Computed values

crystal, space group, system, theory, remark, result, experiment
Ca10Bi3Sb3 (calcium bismuth antimonide), P-62m, -, r2SCAN+rVV10, -, calculated band gap with spin-orbit coupling 0.00 eV, -
KLiBeF4 (potassium lithium beryllium fluoride), P63, holes in the valence band, HSE06+SOC, "The holes are so heavy that they may hop rather than move in bands, which the calculation assumes", highest power factor over relaxation time (300 K) 12 ×10¹⁰ W/(m K² s), -
Ba2CeTcO6 (barium cerium technetium oxide), Fm-3m, -, r2SCAN meta-GGA, -, volume 15.2 Å³/atom, -
ordered Cd0.5Zn0.5Se, Cm, "Li_{Zn}, crystallographic site 2a located at 0.75, 0, 0.24", HSE06 hybrid DFT, -, transition level above valence band (0/-1) 0.06 eV; transition level below conduction band (0/-1) 1.79 eV, -
Sr2SnBi2, P4/mbm, -, r2SCAN+rVV10, -, unscreened plasma energy of free electrons 3.96 eV; least unscreened plasma energy over polarisations 3.63 eV; lowest plasmon 11.07 eV; plasmonic quality −ε1/ε2 at 633 nm 0.03; sunlight absorbed by an opaque piece 48 %; daylight through a 10 nm film 35 %, -
"GaAs1−xPx (x = 0.875)/Al0.125Ga0.875As0.625P0.375 interface, (001) orientation, at the in-plane lattice constant of GaAs0.125P0.875", -, -, HSE06+SOC, -, electron barrier from the first layer into the second -0.063 eV; hole barrier from the first layer into the second -0.295 eV; calculated first layer's gap 2.149 eV; calculated second layer's gap 1.791 eV, -
Pb/InGaP2(001) Schottky junction, -, -, r2SCAN with HSE06 band edges, this method failed a lab check: a barrier's change between two contacts on one III–V crystal; this method failed a lab check: a barrier's change between two nitrides or other such compounds on Si or Ge, electron barrier 1.25 eV; hole barrier 0.48 eV, -
Sc-Co-Ni-Rh compound Sc4CoNi2Rh, R-3m, -, r2SCAN meta-GGA, -, nearest neighbours (Sc–Co) 2.72 Å; nearest neighbours (Sc–Ni) 2.73 Å; nearest neighbours (Sc–Rh) 2.76 Å, -
orthorhombic TiLa2O5, -, -, HSE06 hybrid DFT, -, calculated least direct gap 5.33 eV; calculated band gap with spin-orbit coupling 5.19 eV; density 5.47 g/cm³; energy above competing phases -38 meV/atom, density = 5500 kg/m³
glassy Hf23.5Sc11.7Al3.9O42N18.9, -, -, r2SCAN+rVV10, a learned potential made the glass; this method failed its lab check; its conductivities tend to be low, Allen-Feldman thermal conductivity (600 K) 0.974 W/(m K), -
brannerite-type V2CuO6, C2/m, -, r2SCAN meta-GGA, "doubtful: the cells may differ in a second way, such as a distortion that only some of them made, so their differences needn't come from the stated change", lowest optical phonon at the zone centre (negative if imaginary) 118.9 cm⁻¹, -
Pd8Si2P, C2/m, -, r2SCAN meta-GGA, -, magnetic moment 0.00 μB/atom, -